Crystal	Space group	System	Method	Remark	Result
tetragonal Mo2N(101)/rhombohedral YOF(0001) stack	-	-	r2SCAN+rVV10	this method failed a lab check: work of separation	work of separation 0.82 J/m²
Rb2Tl2SnBr6	C2/m	-	r2SCAN+rVV10	-	formation energy -1.26 eV/atom
MgSr2BaSi2O8	P-3m1, no. 164	strontium vacancy (VSr), growth conditions most conducive to defect formation	r2SCAN with HSE06 band edges	further charges may be stable	formation energy with Fermi level in mid gap -0.76 eV
C6H4N10S2Zn	C2/c	-	r2SCAN+rVV10	-	formation energy 0.19 eV/atom
Ga3InAg4La2	P-4m2, no. 115	-	r2SCAN	-	volume 21.9 Å³/atom
Ni9AlGe2	P4/mmm	-	r2SCAN	-	states at the Fermi level 0.58 per eV per atom
Ba2AuSb	Fm-3m	holes	r2SCAN+SOC	The undoped crystal's own electrons and holes change the coefficient by 10 μV/K or more up to 10¹⁹ per cm³ at 900 K, and the second set's often at heavier doping and lower temperature too. Those values hang on the gap, and on giving electrons and holes the same relaxation time. r2SCAN usually makes a gap too narrow. HSE06 gives these bands a gap of 0.90 eV	highest power factor over relaxation time (with a coefficient of at least 100 microvolt per K, 300 K) 21 ×10¹⁰ W/(m K² s)
GaCuPt2Sr	I-4m2, no. 119	-	r2SCAN	-	nearest neighbours (Pt–Cu) 2.54 Å; nearest neighbours (Pt–Ga) 2.54 Å; nearest neighbours (Sr–Pt) 3.26 Å
La2ZnPtO6	P21/c	-	r2SCAN	-	cohesive energy with spin-orbit coupling 5.61 eV/atom
ScSbSe3	P21/m, no. 11	-	r2SCAN+rVV10 with HSE06 band edges	-	p type limit above valence band -0.56 eV; n type limit below conduction band 0.58 eV
CaSrBa2	Cmmm, no. 65	-	PBEsol	-	lowest optical phonon at the zone centre (negative if imaginary) 20.13 cm⁻¹; electron-phonon coupling constant λ 0.267; electrons' mean free path at 300 K 8.083 nm
NiTa3C	Cmcm, no. 63	-	r2SCAN	-	resistivity times mean free path along worst axis 21.1 ×10⁻¹⁶ Ω m²
Sn5As4P	I4/mmm, no. 139	-	r2SCAN	-	permittivity at 633 nm (ε1) -10; permittivity at 633 nm (ε2) 55
Rh6W2MoMg3	Cmmm, no. 65	-	SOGGA	-	formation energy -0.29 eV/atom
RuNb2	P-3m1, no. 164	-	r2SCAN	-	nearest neighbours (Nb–Ru) 2.74 Å; nearest neighbours (Nb–Nb) 2.76 Å
V3GeN	Cmcm, no. 63	neutral nitrogen vacancy (Vac_N)	PBEsol	-	change of the net moment by a vacancy 0.00 μB
manganese bromide	P4/nbm, no. 125	-	B3LYP	-	net magnetic moment 0.00 μB/atom
Cr3SeBr7	P3m1	-	r2SCAN+U+rVV10	-	other spins edge below the valence band top 0.15 eV; other spins edge above the conduction band bottom 1.26 eV
AlCa3N3	P21/c, no. 14	iron incorporated on the aluminum sublattice (FeAl)	r2SCAN with HSE06 band edges	further charges may be stable	zero phonon line (electron capture at charge +1) 2.22 eV; relaxation energy (electron capture at charge +1) 0.71 eV; mean phonon energy (electron capture at charge +1) 74 meV; lower bound on the Huang Rhys factor (electron capture at charge +1) 9.6; emission peak if radiative (electron capture at charge +1) 1.52 eV
Rb2Bi2Se3O9F2	Cm, no. 8	hydrogen at an interstitial site (H_i), growth conditions most conducive to defect formation	r2SCAN with HSE06 band edges	-	formation energy with Fermi level in mid gap 1.03 eV
trigonal CaI2(0001)/rhombohedral Ca2AsI(0001) stack	-	-	r2SCAN+rVV10	-	work of separation 0.116 J/m²; shortest distance across 4.06 Å; interface dipole 0.00193 eV
VY6O12	R-3, no. 148	-	r2SCAN	-	formation energy -3.49 eV/atom
rubidium calcium carbonate fluoride	P-6m2, no. 187	-	r2SCAN	-	electron density of states mass 0.57 m_e; effective density of conduction states at 300 K 1.1e+19 per cm³; distance to the next conduction band 1.59 eV; hole mass 1.7 m_e; hole density of states mass 4.5 m_e; effective density of valence states at 300 K 2.4e+20 per cm³
CoKRbO3	P21/m, no. 11	-	r2SCAN+U	-	formation energy -1.37 eV/atom